Rb3HSe2O8 (trirubidium hydrogen diselenate) in C2/c, conduction-band electrons / HSE06 + spin-orbit coupling / S (900 K, doping 1e+18 cm⁻³) -554 μV/K / S (900 K, doping 1e+19 cm⁻³) -357 μV/K / S (900 K, doping 1e+20 cm⁻³) -172 μV/K
Ba4Zr3O10 in I4/mmm, conduction-band electrons / r2SCAN + spin-orbit coupling / S (900 K, doping 1e+18 cm⁻³) -618 μV/K / S (900 K, doping 1e+19 cm⁻³) -420 μV/K / S (900 K, doping 1e+20 cm⁻³) -230 μV/K / S (900 K, doping 1e+21 cm⁻³) -109 μV/K
SrNiO3 in P63mc, electrons / HSE06 + spin-orbit coupling / S (900 K, doping 1e+18 cm⁻³) -835 μV/K / S (900 K, doping 1e+19 cm⁻³) -637 μV/K / S (900 K, doping 1e+20 cm⁻³) -439 μV/K / S (900 K, doping 1e+21 cm⁻³) -243 μV/K
Zn2PN3 in Cmc21, conduction-band electrons / HSE06 + spin-orbit coupling / S (900 K, doping 1e+18 cm⁻³) -500 μV/K / S (900 K, doping 1e+19 cm⁻³) -304 μV/K / S (900 K, doping 1e+20 cm⁻³) -130 μV/K
K2GeAs2 in Ibam, holes / r2SCAN + spin-orbit coupling (remark: The undoped crystal's own electrons and holes change the coefficient by 10 μV/K or more up to 10¹⁸ per cm³ at 900 K, and the second set's often at heavier doping and lower temperature too. Those values hang on the gap, and on giving electrons and holes the same relaxation time. r2SCAN usually makes a gap too narrow. HSE06 gives these bands a gap of 1.58 eV) / S (900 K, doping 1e+18 cm⁻³) 536 μV/K / S (900 K, doping 1e+19 cm⁻³) 524 μV/K / S (900 K, doping 1e+20 cm⁻³) 330 μV/K / S (900 K, doping 1e+21 cm⁻³) 144 μV/K
UO2F2 (uranyl fluoride) in R-3m, p-type transport / r2SCAN + spin-orbit coupling / S (900 K, doping 1e+18 cm⁻³) 797 μV/K / S (900 K, doping 1e+19 cm⁻³) 599 μV/K / S (900 K, doping 1e+20 cm⁻³) 401 μV/K / S (900 K, doping 1e+21 cm⁻³) 207 μV/K
Ca2LaAgSe4 in P2/m, holes / r2SCAN + spin-orbit coupling (remark: The undoped crystal's own electrons and holes change the coefficient by 10 μV/K or more up to 10¹⁸ per cm³ at 900 K, and the second set's often at heavier doping and lower temperature too. Those values hang on the gap, and on giving electrons and holes the same relaxation time. r2SCAN usually makes a gap too narrow. HSE06 gives these bands a gap of 1.75 eV) / S (900 K, doping 1e+18 cm⁻³) 747 μV/K / S (900 K, doping 1e+19 cm⁻³) 576 μV/K / S (900 K, doping 1e+20 cm⁻³) 379 μV/K / S (900 K, doping 1e+21 cm⁻³) 186 μV/K
antifluorite lithium telluride, conduction-band electrons / r2SCAN + spin-orbit coupling / S (900 K, doping 1e+18 cm⁻³) -603 μV/K / S (900 K, doping 1e+19 cm⁻³) -406 μV/K / S (900 K, doping 1e+20 cm⁻³) -215 μV/K / S (900 K, doping 1e+21 cm⁻³) -71 μV/K
Ga5As2PS3 in Pmm2, conduction-band electrons / r2SCAN + spin-orbit coupling / S (900 K, doping 1e+18 cm⁻³) -528 μV/K / S (900 K, doping 1e+19 cm⁻³) -336 μV/K / S (900 K, doping 1e+20 cm⁻³) -174 μV/K
CuSnAsS4 in Imma, conduction-band electrons / r2SCAN + spin-orbit coupling (remark: The undoped crystal's own electrons and holes change the coefficient by 10 μV/K or more up to 10¹⁹ per cm³ at 600 K and up to 10²⁰ at 900 K, and the second set's often at heavier doping and lower temperature too. Those values hang on the gap, and on giving electrons and holes the same relaxation time. r2SCAN usually makes a gap too narrow. HSE06 gives these bands a gap of 0.66 eV) / S (900 K, doping 1e+18 cm⁻³) -94 μV/K / S (900 K, doping 1e+19 cm⁻³) -125 μV/K / S (900 K, doping 1e+20 cm⁻³) -196 μV/K / S (900 K, doping 1e+21 cm⁻³) -65 μV/K
Ba2BiScO6 in Fm-3m, conduction-band electrons / HSE06 + spin-orbit coupling / S (900 K, doping 1e+18 cm⁻³) -672 μV/K / S (900 K, doping 1e+19 cm⁻³) -474 μV/K / S (900 K, doping 1e+20 cm⁻³) -280 μV/K / S (900 K, doping 1e+21 cm⁻³) -110 μV/K
HgBeTe2 in Cm, p-type transport / r2SCAN + spin-orbit coupling (remark: The undoped crystal's own electrons and holes change the coefficient by 10 μV/K or more up to 10¹⁸ per cm³ at 900 K, and the second set's often at heavier doping and lower temperature too. Those values hang on the gap, and on giving electrons and holes the same relaxation time. r2SCAN usually makes a gap too narrow. HSE06 gives these bands a gap of 1.37 eV) / S (900 K, doping 1e+18 cm⁻³) 533 μV/K / S (900 K, doping 1e+19 cm⁻³) 364 μV/K / S (900 K, doping 1e+20 cm⁻³) 195 μV/K / S (900 K, doping 1e+21 cm⁻³) 79 μV/K
W2MoTe4Se2 in P3m1, p-type transport / r2SCAN + spin-orbit coupling (remark: The undoped crystal's own electrons and holes change the coefficient by 10 μV/K or more up to 10¹⁸ per cm³ at 300 K, up to 10¹⁹ at 600 K and up to 10²⁰ at 900 K, and the second set's often at heavier doping and lower temperature too. Those values, of which some even have their sign reversed, hang on the gap, and on giving electrons and holes the same relaxation time. r2SCAN usually makes a gap too narrow. HSE06 gives these bands a gap of 0.38 eV) / S (900 K, doping 1e+18 cm⁻³) -93 μV/K / S (900 K, doping 1e+19 cm⁻³) -49 μV/K / S (900 K, doping 1e+20 cm⁻³) 130 μV/K / S (900 K, doping 1e+21 cm⁻³) 111 μV/K
W2Se3S in P-6m2, conduction-band electrons / r2SCAN + spin-orbit coupling (remark: The undoped crystal's own electrons and holes change the coefficient by 10 μV/K or more up to 10¹⁸ per cm³ at 600 K and up to 10¹⁹ at 900 K, and the second set's often at heavier doping and lower temperature too. Those values hang on the gap, and on giving electrons and holes the same relaxation time. r2SCAN usually makes a gap too narrow. HSE06 gives these bands a gap of 0.77 eV) / S (900 K, doping 1e+18 cm⁻³) -117 μV/K / S (900 K, doping 1e+19 cm⁻³) -281 μV/K / S (900 K, doping 1e+20 cm⁻³) -153 μV/K
α-bismuth, p-type transport / r2SCAN + spin-orbit coupling (remark: The undoped crystal's own electrons and holes change the coefficient by 10 μV/K or more up to 10¹⁹ per cm³ at 300 K, up to 10²⁰ at 600 K and up to 10²⁰ at 900 K, and the second set's often at heavier doping and lower temperature too. Those values, of which some even have their sign reversed, hang on the overlap, and on giving electrons and holes the same relaxation time. r2SCAN can close a real gap. HSE06 gives these bands no gap) / S (900 K, doping 1e+18 cm⁻³) -10 μV/K / S (900 K, doping 1e+19 cm⁻³) 1 μV/K / S (900 K, doping 1e+20 cm⁻³) 109 μV/K / S (900 K, doping 1e+21 cm⁻³) 148 μV/K
orthorhombic inverse perovskite Ca3GeO in Pnma, p-type transport / r2SCAN + spin-orbit coupling (remark: The undoped crystal's own electrons and holes change the coefficient by 10 μV/K or more up to 10¹⁸ per cm³ at 600 K and up to 10¹⁹ at 900 K, and the second set's often at heavier doping and lower temperature too. Those values hang on the gap, and on giving electrons and holes the same relaxation time. r2SCAN usually makes a gap too narrow. HSE06 gives these bands a gap of 0.65 eV) / S (900 K, doping 1e+18 cm⁻³) 86 μV/K / S (900 K, doping 1e+19 cm⁻³) 286 μV/K / S (900 K, doping 1e+20 cm⁻³) 185 μV/K / S (900 K, doping 1e+21 cm⁻³) 75 μV/K